Calculated properties

We ran r²SCAN+rVV10 on CuGaF6 in C2/m and found that its formation energy is -2.25 eV/atom.
We ran DFT-r2SCAN on LaRhGa2 in Cmmm and found that its formation energy is -0.83 eV/atom.